Computed values

| formula | symmetry | theory | ε(0) |
|---|---|---|---|
| NaMnSi2O6 clinopyroxene | - | r2SCAN+U and HSE06 | 7.7 |
| monoclinic Mg2ZnSSeTe | C2 | DFT (PBEsol) | 8.6 |